{"formula": "TiTaO4", "sg": "Cmmm", "xc": "r²SCAN+U", "average volume per atom [Å³ per atom]": 11.5}
{"formula": "interface between AgMg(110) and Zr-terminated CaZrO3(010)", "xc": "r²SCAN+rVV10", "remark": "this method failed a lab check: a work of adhesion's change between two substrates", "work of separation [J/m²]": 1.09, "work of adhesion (limited to the metal's work of cohesion) [J/m²]": 1.09, "angle of contact [°]": 90}